Task: estimate the r²SCAN result for Ca2HfN4Zn2 (R-3m).
Answer: theoretical density 6.54 g/cc, decomposition energy ΔE_d (compound minus competing phases) 16 meV/atom and E_coh 4.72 eV/atom

Q: What does r²SCAN give for Al3As4Ga2InP2 (P1) (remark: doubtful: it includes the strain energy of another functional's geometry)?
A: The formation energy referenced to the P1 phases of InGa2Al3As6 and InGa2Al3P6 is 9.298 meV/atom.

Task: estimate the r²SCAN result for YCo2 (P6/mmm) (no spin).
Answer: theoretical density 6.83 g/cc, E_coh 4.41 eV/atom and electronic density of states at the Fermi level N(E_F) 2.423 per eV per atom

Q: What does DD-r2SCANH with spin-orbit coupling give for Br7Ir3Te (P3m1)?
A: The energy by which the lowest direct gap exceeds the band gap with the DD-r2SCANH functional is 0.00 eV.

Task: estimate the LDA result for L21 AlHfPd2.
Answer: lowest optical-branch frequency at the BZ center (negative for an imaginary mode) 81.47 cm-1

Task: estimate the PBE result for B4LiMn (P6/mmm).
Answer: net magnetic moment μ 0.00 μB/atom

Q: What does Tersoff (force field) give for wurtzite SiGe (P63mc) (+3.6% biaxial strain in the (0001) plane, other dimensions held)?
A: The lowest optical-branch frequency at the BZ center (negative for an imaginary mode) is 119.7 cm-1.

Task: estimate the r²SCAN result for AuCs3Te2 (R-3c).
Answer: theoretical density 4.47 g/cc, decomposition energy ΔE_d (compound minus competing phases) -24 meV/atom and E_coh 2.73 eV/atom